{"formula": "tetragonal Au2CoSc3", "sg": "P4/mmm", "xc": "BLYP", "density of states within about 0.2 eV of the Fermi energy [states/eV per atom]": 0.802, "spin polarisation near the Fermi level [%]": 8.99, "maximum site-projected spin moment [μ_B]": 0.903}
{"formula": "Ti4Au3", "sg": "I4/mmm", "xc": "DFT-r2SCAN", "density of states within about 0.2 eV of the Fermi energy [states/eV per atom]": 0.677}
{"formula": "tetragonal AlAu2La2(101) slab", "sg": "P4/mbm", "case": "10.8 Å thick layer", "xc": "vdW-DF3-opt1", "density of states within about 0.2 eV of the Fermi energy [states/eV per atom]": 0.739}
{"formula": "tetragonal Zn3AuPd2", "sg": "P4/mmm", "case": "biaxially strained by +1% in the (001) plane", "xc": "DFT-PBEsol", "density of states within about 0.2 eV of the Fermi energy [states/eV per atom]": 0.299, "E(ε) − E(0) [meV/atom]": 0.674, "mean in-plane stress σ_∥ (positive = tensile) [GPa]": 0.566}
{"formula": "tetragonal SiNbC2", "sg": "I41/amd", "xc": "DFT-HSE06", "density of states within about 0.2 eV of the Fermi energy [states/eV per atom]": 0.322}
{"formula": "Sc4P3Se", "sg": "Pm-3m", "case": "on the lattice of Sc4As3Se", "xc": "DFT-HSE06", "density of states within about 0.2 eV of the Fermi energy [states/eV per atom]": 0.183}
{"formula": "rhombohedral NbYP2", "sg": "R-3m", "xc": "rMS-RPBEl", "density of states within about 0.2 eV of the Fermi energy [states/eV per atom]": 0.369, "mean carrier speed at the Fermi energy [10⁵ m/s]": 4.468}
{"formula": "rhombohedral In5NAs4", "sg": "R3m", "xc": "AM05", "density of states within about 0.2 eV of the Fermi energy [states/eV per atom]": 0.091}
{"formula": "Co2GdB2", "case": "thin (101)-oriented layer, ~10 Å thick, outermost Co replaced by Pt", "xc": "HSEsol", "density of states within about 0.2 eV of the Fermi energy [states/eV per atom]": 0.330, "spin polarisation near the Fermi level [%]": 45.68, "maximum site-projected spin moment [μ_B]": 7.136}
{"formula": "hexagonal Ga3NiPt2Y3", "sg": "P-62m", "xc": "rev-vdW-DF2", "remark": "doubtful", "density of states within about 0.2 eV of the Fermi energy [states/eV per atom]": 0.721}
{"formula": "tetragonal BiCa2As(110) slab", "sg": "P4/mmm", "case": "10.0 Å thick layer", "xc": "DFT-PBEsol", "remark": "doubtful", "density of states within about 0.2 eV of the Fermi energy [states/eV per atom]": 0.800}
{"formula": "hexagonal AuEuAs", "sg": "P63/mmc", "xc": "DFT-HSE06", "density of states within about 0.2 eV of the Fermi energy [states/eV per atom]": 0.035, "spin polarisation near the Fermi level [%]": 54.21, "maximum site-projected spin moment [μ_B]": 6.964}
{"formula": "monoclinic Zr4AsSe5", "sg": "C2/m", "case": "biaxially strained by -2.4% in the (001) plane", "xc": "DFT (LDA)", "density of states within about 0.2 eV of the Fermi energy [states/eV per atom]": 0.388}
{"formula": "monoclinic Y3LaSb2Se2", "sg": "Pm", "case": "biaxially strained by -1% in the (100) plane", "xc": "DFT-PBEsol", "density of states within about 0.2 eV of the Fermi energy [states/eV per atom]": 0.410, "E(ε) − E(0) [meV/atom]": 1.595, "mean in-plane stress σ_∥ (positive = tensile) [GPa]": -0.959}
{"formula": "Cu4TeSe5", "sg": "I4/m", "xc": "r2SCAN+D3(BJ)", "density of states within about 0.2 eV of the Fermi energy [states/eV per atom]": 0.513}
{"formula": "cubic Ni3MgB", "sg": "Pm-3m", "xc": "LAK", "density of states within about 0.2 eV of the Fermi energy [states/eV per atom]": 0.760}
{"formula": "cubic CdPd3", "sg": "Pm-3m", "xc": "DFT-r2SCAN", "density of states within about 0.2 eV of the Fermi energy [states/eV per atom]": 0.978, "mean carrier speed at the Fermi energy [10⁵ m/s]": 3.782, "Voigt–Reuss–Hill shear modulus [GPa]": 36.75, "Young's modulus (Voigt–Reuss–Hill average) [GPa]": 102.1, "elastic tensor component C11 [GPa]": 175.7, "elastic tensor component C12 [GPa]": 142.9}
{"formula": "tetragonal Rh2WMg(110) slab", "sg": "P4/mmm", "case": "10.1 Å thick layer", "xc": "DFT-PBEsol", "density of states within about 0.2 eV of the Fermi energy [states/eV per atom]": 0.623}
{"formula": "YAu2Ge2", "sg": "I4/mmm", "case": "at 9 GPa", "xc": "r2SCAN+SOC", "density of states within about 0.2 eV of the Fermi energy [states/eV per atom]": 0.217}
{"formula": "TaPt2SSe5", "sg": "P3m1", "case": "+1.6% biaxial strain in the (0001) plane, other dimensions held", "xc": "SCAN", "density of states within about 0.2 eV of the Fermi energy [states/eV per atom]": 0.251}
{"formula": "orthorhombic GaZnBa", "sg": "Imm2", "case": "using the SrZnGa cell parameters", "xc": "DFT-r2SCAN", "density of states within about 0.2 eV of the Fermi energy [states/eV per atom]": 0.579, "Drude plasma energy ħω_p averaged over directions [eV]": 2.835, "ρ × λ (directional average) [10⁻¹⁶ Ω m²]": 28.64}
{"formula": "hexagonal ZnBaGe", "sg": "P63/mmc", "case": "biaxially strained by +0.8% in the (0001) plane", "xc": "DFT-PBEsol", "density of states within about 0.2 eV of the Fermi energy [states/eV per atom]": 0.264, "E(ε) − E(0) [meV/atom]": 0.973, "mean in-plane stress σ_∥ (positive = tensile) [GPa]": 0.763}
{"formula": "Al2AsSb", "sg": "R-3m", "case": "(010) surface, 5.7 Å film", "xc": "DFT-PBEsol", "density of states within about 0.2 eV of the Fermi energy [states/eV per atom]": 0.701}
{"formula": "tetragonal Ni2Ir", "sg": "I4/mmm", "xc": "OFR2", "density of states within about 0.2 eV of the Fermi energy [states/eV per atom]": 1.698, "mean carrier speed at the Fermi energy [10⁵ m/s]": 3.004}
{"formula": "trigonal VTi3C2P2", "sg": "P3m1", "xc": "r2SCAN+D3(BJ)+SOC", "density of states within about 0.2 eV of the Fermi energy [states/eV per atom]": 0.449}
{"formula": "trigonal NiCoFe8", "sg": "P3m1", "xc": "DFT-r2SCAN", "density of states within about 0.2 eV of the Fermi energy [states/eV per atom]": 1.009, "spin polarisation near the Fermi level [%]": -74.19, "maximum site-projected spin moment [μ_B]": 2.838}
{"formula": "Hf6ZrTiO2", "sg": "P4/mmm", "xc": "DFT-PBEsol", "density of states within about 0.2 eV of the Fermi energy [states/eV per atom]": 0.739, "Voigt–Reuss–Hill shear modulus [GPa]": 83.61, "Young's modulus (Voigt–Reuss–Hill average) [GPa]": 211.0, "elastic tensor component C11 [GPa]": 241.5, "elastic tensor component C12 [GPa]": 97.46, "elastic tensor component C13 [GPa]": 101.9}
{"formula": "Ti2Co3Ir", "sg": "R-3m", "xc": "DFT-r2SCAN", "density of states within about 0.2 eV of the Fermi energy [states/eV per atom]": 1.323}
{"formula": "NbNi2Zn3", "sg": "P4/mmm", "xc": "DFT-HSE06", "density of states within about 0.2 eV of the Fermi energy [states/eV per atom]": 0.356}
{"formula": "orthorhombic Pb3BeS3Se", "sg": "Pmmm", "xc": "DFT-r2SCAN", "density of states within about 0.2 eV of the Fermi energy [states/eV per atom]": 0.086}
{"formula": "ε-SnCu3", "sg": "Pmmn", "case": "biaxially strained by +1.6% in the (001) plane", "xc": "r2SCAN-L", "density of states within about 0.2 eV of the Fermi energy [states/eV per atom]": 0.257}
{"formula": "hexagonal VTe2", "sg": "P63mc", "case": "biaxially strained by +0.75% in the (0001) plane", "xc": "BEEF-vdW", "density of states within about 0.2 eV of the Fermi energy [states/eV per atom]": 0.839, "spin polarisation near the Fermi level [%]": 76.82, "maximum site-projected spin moment [μ_B]": 1.369}